{"compound": "GaPO₃S", "space_group": "P1", "system": "conduction electrons", "method": "HSE06 + SOC", "Seebeck coefficient at 900 K and a carrier concentration of 1e+18 cm⁻³ [μV/K]": -547, "Seebeck coefficient at 900 K and a carrier concentration of 1e+19 cm⁻³ [μV/K]": -350, "Seebeck coefficient at 900 K and a carrier concentration of 1e+20 cm⁻³ [μV/K]": -167}
{"compound": "Cu₂ZnSiTe₂S₂", "space_group": "C2", "system": "hole-type charge carriers", "method": "r2SCAN + SOC", "remark": "The undoped crystal's own electrons and holes change the coefficient by 10 μV/K or more up to 10¹⁸ per cm³ at 900 K, and the second set's often at heavier doping and lower temperature too. Those values hang on the gap, and on giving electrons and holes the same relaxation time. r2SCAN usually makes a gap too narrow. HSE06 gives these bands a gap of 1.66 eV", "Seebeck coefficient at 900 K and a carrier concentration of 1e+18 cm⁻³ [μV/K]": 663, "Seebeck coefficient at 900 K and a carrier concentration of 1e+19 cm⁻³ [μV/K]": 547, "Seebeck coefficient at 900 K and a carrier concentration of 1e+20 cm⁻³ [μV/K]": 353, "Seebeck coefficient at 900 K and a carrier concentration of 1e+21 cm⁻³ [μV/K]": 176}
{"compound": "YBS3", "space_group": "P21/c", "system": "electrons", "method": "r2SCAN + SOC", "Seebeck coefficient at 900 K and a carrier concentration of 1e+18 cm⁻³ [μV/K]": -734, "Seebeck coefficient at 900 K and a carrier concentration of 1e+19 cm⁻³ [μV/K]": -536, "Seebeck coefficient at 900 K and a carrier concentration of 1e+20 cm⁻³ [μV/K]": -339, "Seebeck coefficient at 900 K and a carrier concentration of 1e+21 cm⁻³ [μV/K]": -148}
{"compound": "6H-Ba₃ZnSb₂O₉", "system": "hole-type charge carriers", "method": "HSE06 + SOC", "Seebeck coefficient at 900 K and a carrier concentration of 1e+18 cm⁻³ [μV/K]": 828, "Seebeck coefficient at 900 K and a carrier concentration of 1e+19 cm⁻³ [μV/K]": 629, "Seebeck coefficient at 900 K and a carrier concentration of 1e+20 cm⁻³ [μV/K]": 431, "Seebeck coefficient at 900 K and a carrier concentration of 1e+21 cm⁻³ [μV/K]": 233}
{"compound": "K₃ZnH₅", "space_group": "I4/mcm", "system": "hole-type charge carriers", "method": "r2SCAN + SOC", "Seebeck coefficient at 900 K and a carrier concentration of 1e+18 cm⁻³ [μV/K]": 755, "Seebeck coefficient at 900 K and a carrier concentration of 1e+19 cm⁻³ [μV/K]": 557, "Seebeck coefficient at 900 K and a carrier concentration of 1e+20 cm⁻³ [μV/K]": 359, "Seebeck coefficient at 900 K and a carrier concentration of 1e+21 cm⁻³ [μV/K]": 168}
{"compound": "TmSb", "space_group": "Fm-3m", "system": "conduction electrons", "method": "r2SCAN + SOC", "remark": "The undoped crystal's own electrons and holes change the coefficient by 10 μV/K or more up to 10²⁰ per cm³ at 300 K, up to 10²¹ at 600 K and up to 10²¹ at 900 K, and the second set's often at heavier doping and lower temperature too. Those values hang on the overlap, and on giving electrons and holes the same relaxation time. r2SCAN can close a real gap. In the DFT code and without spin-orbit coupling, HSE06 gives these bands no gap", "Seebeck coefficient at 900 K and a carrier concentration of 1e+18 cm⁻³ [μV/K]": -18, "Seebeck coefficient at 900 K and a carrier concentration of 1e+19 cm⁻³ [μV/K]": -19, "Seebeck coefficient at 900 K and a carrier concentration of 1e+20 cm⁻³ [μV/K]": -20, "Seebeck coefficient at 900 K and a carrier concentration of 1e+21 cm⁻³ [μV/K]": -27}
{"compound": "K₂Se₃", "space_group": "Cmc2₁", "system": "hole-type charge carriers", "method": "r2SCAN + SOC", "remark": "The undoped crystal's own electrons and holes change the coefficient by 10 μV/K or more up to 10¹⁹ per cm³ at 900 K, and the second set's often at heavier doping and lower temperature too. Those values, of which some even have their sign reversed, hang on the gap, and on giving electrons and holes the same relaxation time. r2SCAN usually makes a gap too narrow. HSE06 gives these bands a gap of 1.49 eV", "Seebeck coefficient at 900 K and a carrier concentration of 1e+18 cm⁻³ [μV/K]": -271, "Seebeck coefficient at 900 K and a carrier concentration of 1e+19 cm⁻³ [μV/K]": 483, "Seebeck coefficient at 900 K and a carrier concentration of 1e+20 cm⁻³ [μV/K]": 361, "Seebeck coefficient at 900 K and a carrier concentration of 1e+21 cm⁻³ [μV/K]": 168}
{"compound": "Zn₂TaN₃", "space_group": "Cmc2₁", "system": "hole-type charge carriers", "method": "HSE06 + SOC", "Seebeck coefficient at 900 K and a carrier concentration of 1e+18 cm⁻³ [μV/K]": 761, "Seebeck coefficient at 900 K and a carrier concentration of 1e+19 cm⁻³ [μV/K]": 563, "Seebeck coefficient at 900 K and a carrier concentration of 1e+20 cm⁻³ [μV/K]": 366, "Seebeck coefficient at 900 K and a carrier concentration of 1e+21 cm⁻³ [μV/K]": 179}
{"compound": "LaPdAs", "space_group": "P6₃/mmc", "system": "conduction electrons", "method": "r2SCAN + SOC", "remark": "The undoped crystal's own electrons and holes change the coefficient by 10 μV/K or more up to 10²¹ per cm³ at 300 K, up to 10²¹ at 600 K and up to 10²¹ at 900 K, and the second set's often at heavier doping and lower temperature too. Those values, of which some even have their sign reversed, hang on the overlap, and on giving electrons and holes the same relaxation time. r2SCAN can close a real gap. HSE06 gives these bands no gap", "Seebeck coefficient at 900 K and a carrier concentration of 1e+21 cm⁻³ [μV/K]": -72}
{"compound": "BaSbSe₂F", "space_group": "P-1", "system": "hole-type charge carriers", "method": "r2SCAN + SOC", "remark": "The undoped crystal's own electrons and holes change the coefficient by 10 μV/K or more up to 10¹⁸ per cm³ at 900 K, and the second set's often at heavier doping and lower temperature too. Those values hang on the gap, and on giving electrons and holes the same relaxation time. r2SCAN usually makes a gap too narrow. HSE06 gives these bands a gap of 1.77 eV", "Seebeck coefficient at 900 K and a carrier concentration of 1e+18 cm⁻³ [μV/K]": 694, "Seebeck coefficient at 900 K and a carrier concentration of 1e+19 cm⁻³ [μV/K]": 571, "Seebeck coefficient at 900 K and a carrier concentration of 1e+20 cm⁻³ [μV/K]": 373, "Seebeck coefficient at 900 K and a carrier concentration of 1e+21 cm⁻³ [μV/K]": 172}
{"compound": "CaYCuSeS₂", "space_group": "Cmcm", "system": "conduction electrons", "method": "HSE06 + SOC", "Seebeck coefficient at 900 K and a carrier concentration of 1e+18 cm⁻³ [μV/K]": -611, "Seebeck coefficient at 900 K and a carrier concentration of 1e+19 cm⁻³ [μV/K]": -414, "Seebeck coefficient at 900 K and a carrier concentration of 1e+20 cm⁻³ [μV/K]": -222, "Seebeck coefficient at 900 K and a carrier concentration of 1e+21 cm⁻³ [μV/K]": -74}
{"compound": "TbCuPb", "space_group": "P6₃mc", "system": "hole-type charge carriers", "method": "HSE", "Seebeck coefficient at 900 K and a carrier concentration of 1e+18 cm⁻³ [μV/K]": -26, "Seebeck coefficient at 900 K and a carrier concentration of 1e+19 cm⁻³ [μV/K]": -26, "Seebeck coefficient at 900 K and a carrier concentration of 1e+20 cm⁻³ [μV/K]": -24, "Seebeck coefficient at 900 K and a carrier concentration of 1e+21 cm⁻³ [μV/K]": 9}
{"compound": "Ag₂HgSI₂", "space_group": "Cmc2₁", "system": "conduction electrons", "method": "HSE06 + SOC", "Seebeck coefficient at 900 K and a carrier concentration of 1e+18 cm⁻³ [μV/K]": -470, "Seebeck coefficient at 900 K and a carrier concentration of 1e+19 cm⁻³ [μV/K]": -276, "Seebeck coefficient at 900 K and a carrier concentration of 1e+20 cm⁻³ [μV/K]": -110}
{"compound": "MgSc₂HfN₄", "space_group": "P2/m", "system": "hole-type charge carriers", "method": "HSE06 + SOC", "Seebeck coefficient at 900 K and a carrier concentration of 1e+18 cm⁻³ [μV/K]": 118, "Seebeck coefficient at 900 K and a carrier concentration of 1e+19 cm⁻³ [μV/K]": 459, "Seebeck coefficient at 900 K and a carrier concentration of 1e+20 cm⁻³ [μV/K]": 285, "Seebeck coefficient at 900 K and a carrier concentration of 1e+21 cm⁻³ [μV/K]": 125}
{"compound": "Sr₂ScAlS₅", "space_group": "Cmc2₁", "system": "conduction electrons", "method": "r2SCAN + SOC", "Seebeck coefficient at 900 K and a carrier concentration of 1e+18 cm⁻³ [μV/K]": -614, "Seebeck coefficient at 900 K and a carrier concentration of 1e+19 cm⁻³ [μV/K]": -416, "Seebeck coefficient at 900 K and a carrier concentration of 1e+20 cm⁻³ [μV/K]": -222, "Seebeck coefficient at 900 K and a carrier concentration of 1e+21 cm⁻³ [μV/K]": -55}
{"compound": "Bi2Te3", "space_group": "R3m", "system": "electrons", "method": "HSE06 + SOC", "Seebeck coefficient at 900 K and a carrier concentration of 1e+18 cm⁻³ [μV/K]": -71, "Seebeck coefficient at 900 K and a carrier concentration of 1e+19 cm⁻³ [μV/K]": -106, "Seebeck coefficient at 900 K and a carrier concentration of 1e+20 cm⁻³ [μV/K]": -132}
{"compound": "ZnTiTeO₆", "space_group": "P-31c", "system": "conduction electrons", "method": "HSE06 + SOC", "Seebeck coefficient at 900 K and a carrier concentration of 1e+18 cm⁻³ [μV/K]": -710, "Seebeck coefficient at 900 K and a carrier concentration of 1e+19 cm⁻³ [μV/K]": -512, "Seebeck coefficient at 900 K and a carrier concentration of 1e+20 cm⁻³ [μV/K]": -316, "Seebeck coefficient at 900 K and a carrier concentration of 1e+21 cm⁻³ [μV/K]": -135}
{"compound": "CuC₄ONH₇Cl", "space_group": "C2/m", "system": "conduction electrons", "method": "r2SCAN + SOC", "Seebeck coefficient at 900 K and a carrier concentration of 1e+18 cm⁻³ [μV/K]": -768, "Seebeck coefficient at 900 K and a carrier concentration of 1e+19 cm⁻³ [μV/K]": -569, "Seebeck coefficient at 900 K and a carrier concentration of 1e+20 cm⁻³ [μV/K]": -371, "Seebeck coefficient at 900 K and a carrier concentration of 1e+21 cm⁻³ [μV/K]": -170}
{"compound": "LaAgMo₂O₈", "space_group": "I-4", "system": "conduction electrons", "method": "r2SCAN + SOC", "Seebeck coefficient at 900 K and a carrier concentration of 1e+18 cm⁻³ [μV/K]": -739, "Seebeck coefficient at 900 K and a carrier concentration of 1e+19 cm⁻³ [μV/K]": -541, "Seebeck coefficient at 900 K and a carrier concentration of 1e+20 cm⁻³ [μV/K]": -343, "Seebeck coefficient at 900 K and a carrier concentration of 1e+21 cm⁻³ [μV/K]": -151}
{"compound": "ZrBeSi", "space_group": "P6₃/mmc", "system": "conduction electrons", "method": "HSE06 + SOC", "Seebeck coefficient at 900 K and a carrier concentration of 1e+18 cm⁻³ [μV/K]": -17, "Seebeck coefficient at 900 K and a carrier concentration of 1e+19 cm⁻³ [μV/K]": -18, "Seebeck coefficient at 900 K and a carrier concentration of 1e+20 cm⁻³ [μV/K]": -23, "Seebeck coefficient at 900 K and a carrier concentration of 1e+21 cm⁻³ [μV/K]": -56}
{"compound": "Sr₂ZnBiP", "space_group": "P2₁/m", "system": "hole-type charge carriers", "method": "HSE06 + SOC", "Seebeck coefficient at 900 K and a carrier concentration of 1e+18 cm⁻³ [μV/K]": 310, "Seebeck coefficient at 900 K and a carrier concentration of 1e+19 cm⁻³ [μV/K]": 280, "Seebeck coefficient at 900 K and a carrier concentration of 1e+20 cm⁻³ [μV/K]": 127}
{"compound": "B1 CaPo", "system": "hole-type charge carriers", "method": "r2SCAN + SOC", "remark": "The undoped crystal's own electrons and holes change the coefficient by 10 μV/K or more up to 10¹⁸ per cm³ at 900 K, and the second set's often at heavier doping and lower temperature too. Those values hang on the gap, and on giving electrons and holes the same relaxation time. r2SCAN usually makes a gap too narrow. HSE06 gives these bands a gap of 1.21 eV", "Seebeck coefficient at 900 K and a carrier concentration of 1e+18 cm⁻³ [μV/K]": 513, "Seebeck coefficient at 900 K and a carrier concentration of 1e+19 cm⁻³ [μV/K]": 353, "Seebeck coefficient at 900 K and a carrier concentration of 1e+20 cm⁻³ [μV/K]": 171}
{"compound": "BaSi6N8", "space_group": "Imm2", "system": "electrons", "method": "r2SCAN + SOC", "Seebeck coefficient at 900 K and a carrier concentration of 1e+18 cm⁻³ [μV/K]": -704, "Seebeck coefficient at 900 K and a carrier concentration of 1e+19 cm⁻³ [μV/K]": -506, "Seebeck coefficient at 900 K and a carrier concentration of 1e+20 cm⁻³ [μV/K]": -309, "Seebeck coefficient at 900 K and a carrier concentration of 1e+21 cm⁻³ [μV/K]": -122}
{"compound": "MgCrO4", "space_group": "C2/m", "system": "electrons", "method": "r2SCAN + SOC", "remark": "The electrons are so heavy that they may hop rather than move in bands, which the calculation assumes", "Seebeck coefficient at 900 K and a carrier concentration of 1e+18 cm⁻³ [μV/K]": -832, "Seebeck coefficient at 900 K and a carrier concentration of 1e+19 cm⁻³ [μV/K]": -634, "Seebeck coefficient at 900 K and a carrier concentration of 1e+20 cm⁻³ [μV/K]": -435, "Seebeck coefficient at 900 K and a carrier concentration of 1e+21 cm⁻³ [μV/K]": -237}